Calculated properties

formula	space group	system	functional	result
Bi2GeTe4	No. 166	XPS Ge 3d5/2 signal	DFT-HSE06	EB measured from E_VBM 29.14 eV
Aurivillius-phase strontium bismuth tantalum oxide	No. 36	XPS Ta 4f7/2 signal	DFT-HSE06	EB measured from E_VBM 22.85 eV
BaCa2MgSi2O8	No. 147	XPS Si 2p3/2 signal	DFT-HSE06	EB measured from E_VBM 98.06 eV
Sr2Ge3O8	C2/m	O 1s core level	DFT-HSE06	EB measured from E_VBM 526.81 eV
Ga3AlO6	R-3	Ga 2p core level, reference: gallium, in space group 64	DFT-r2SCAN	EB measured from E_VBM 1115.23 eV; XPS binding energy shift -1.17 eV; initial-state contribution to the core-level shift -3.41 eV; relaxation contribution to the binding energy shift 2.23 eV
wurtzite-stannite Cu2HgSiS4	-	XPS Cu 2p3/2 signal	DFT-HSE06	EB measured from E_VBM 929.41 eV
orthorhombic Gd2TiO5	-	XPS O 1s signal	DFT-HSE06	EB measured from E_VBM 526.25 eV
Si2(CN2)N2	No. 41	XPS N 1s signal	DFT-HSE06	EB measured from E_VBM 395.43 eV
thortveitite-type scandium digermanate	-	XPS Ge 3d5/2 signal	DFT-HSE06	EB measured from E_VBM 27.95 eV
β-distrontium silicate	No. 14	XPS Sr 3d signal, reference: strontium, in space group 225	DFT-r2SCAN	EB measured from E_VBM 131.43 eV; XPS binding energy shift -2.77 eV; initial-state contribution to the core-level shift -4.76 eV; relaxation contribution to the binding energy shift 1.98 eV
bismuth disulfide	No. 12	XPS S 2p3/2 signal	DFT-HSE06	EB measured from E_VBM 160.66 eV
La3Au3Bi4	No. 220	XPS Au 4f signal, reference: gold, in space group 225	DFT-r2SCAN	EB measured from E_VBM 84.60 eV; XPS binding energy shift 0.60 eV; initial-state contribution to the core-level shift 0.42 eV; relaxation contribution to the binding energy shift 0.18 eV
tungstia	No. 129	XPS O 1s signal	DFT-HSE06	EB measured from E_VBM 527.09 eV
silicon(IV) oxide	No. 122	XPS Si 2p signal, reference: silicon, in space group 227	DFT-r2SCAN	EB measured from E_VBM 99.93 eV; XPS binding energy shift 1.14 eV; initial-state contribution to the core-level shift -1.75 eV; relaxation contribution to the binding energy shift 2.89 eV